{"compound": "trigonal GeV₇C₇Sn", "space_group": "P3m1, No. 156", "method": "DFT (PBEsol)", "conventional cell volume (Z = 1) [Å³]": 197.3}
{"compound": "inverse trirutile Cr₂WO₆", "method": "r2SCAN meta-GGA", "conventional cell volume (Z = 2) [Å³]": 186.1, "volume per atom [Å³]": 10.34}